Calculated properties

With DFT-r2SCAN, we obtain for LuPdGe (space group Imm2) a ΔE for Lu(s) release of 2.06 eV/atom.